First-principles data

RbPd(SO4)2 (P-1)
functional: r2SCAN meta-GGA
energy above the convex hull: 37 meV/atom
cohesive energy E_c: 4.13 eV per atom
density: 3.62 g/cm³

alpha-Hg2MoO4, holes in the valence band
functional: HSE06 + SOC
max. power factor/τ (Seebeck magnitude ≥ 100 μV/K, T = 300 K): 11 ×10¹⁰ W/(m K² s)

Sc3Ru2Ag (P4/mmm)
functional: r2SCAN meta-GGA
intensity reflection coefficient at 450 nm: 43 %
intensity reflection coefficient at 550 nm: 41 %
intensity reflection coefficient at 633 nm: 51 %
intensity reflection coefficient at 650 nm: 53 %

ZrAl3-type MnPd3, ε_biax = +2% in the (100) plane, all other strains zero
functional: GGA-PBEsol
magnetic moment per atom: 1.16 μ_B/atom

ErNi4Cd (F-43m)
functional: r2SCAN meta-GGA
median phonon energy weighted by contribution to the resistivity at 77 K: 18 meV

Hf3AuN (Cmcm)
functional: r2SCAN meta-GGA
remark: metallic, and in good metals electrons carry most of the heat
Pugh's ratio B/G: 1.97
longitudinal wave speed c_L: 4.58 km/s
transverse wave speed c_T: 2.52 km/s
average elastic wave velocity v_m: 2.80 km/s
θ_D: 326 K
κ_min: 0.81 W m⁻¹ K⁻¹

LaRh2GeP (P4/nmm)
functional: r2SCAN meta-GGA
interband imaginary permittivity ε″ at 3 eV: 11
interband imaginary permittivity ε″ at 5 eV: 8.9

ScV2Ru3 (P4/mmm)
functional: r2SCAN + SOC
magnetic anisotropy energy density: 0.023 MJ/m³
magnetocrystalline anisotropy (MCA): 0.0063 meV per magnetic atom
μ₀M_spin: 0.08 T

RbHI2 (I4/mcm), fixed CsHI2 cell
functional: HSE06 hybrid DFT
lowest zone-centre optic mode frequency (negative when imaginary): 16.23 1/cm

cadmium telluride/cadmium selenide heterojunction on CdSe0.5Te0.5(110)
functional: HSE06 + SOC
conduction band lineup (CdSe measured from CdTe): -0.874 eV
valence band lineup (CdTe measured from CdSe): 0.776 eV
theoretical E_g(CdTe): 1.22 eV
theoretical E_g(CdSe): 1.13 eV

YPbH (P-6m2)
functional: r2SCAN meta-GGA
interband imaginary permittivity ε″ at 0.5 eV: 0.00
interband imaginary permittivity ε″ at 0.75 eV: 0.00
interband imaginary permittivity ε″ at 1 eV: 0.37
interband imaginary permittivity ε″ at 1.25 eV: 4.2
interband imaginary permittivity ε″ at 1.5 eV: 13
interband imaginary permittivity ε″ at 2 eV: 16

Rb2Au2SeS (Amm2)
functional: HSE06 hybrid DFT
theoretical E_g^dir: 3.07 eV
theoretical band gap with SOC: 2.66 eV
theoretical smallest direct gap including spin–orbit coupling (SOC): 2.95 eV

Sc2SiO2 (I4/mmm)
functional: MACE-MPA-0 (machine-learned potential)
volume: 15.9 Å³/atom

orthorhombic URe2
functional: r2SCAN meta-GGA
stiffness coefficient c11: 315 GPa
stiffness coefficient c12: 179 GPa
stiffness coefficient c13: 178 GPa
stiffness coefficient c22: 278 GPa
stiffness coefficient c23: 162 GPa
stiffness coefficient c33: 190 GPa

Rb2Te2 (P-62m)
functional: r2SCAN+rVV10
smallest tellurium–tellurium separation d_min: 2.79 Å
NN Rb–Te separation: 3.66 Å

C8H5CuN2O2 (P2_1/c)
functional: r2SCAN + SOC
spin splitting of the valence band: 0.00 meV
valence-band linear Rashba/Dresselhaus spin-splitting coefficient: 0.00 eV Å
conduction-band spin splitting: 0.00 meV
conduction-band spin-splitting coefficient α: 0.00 eV Å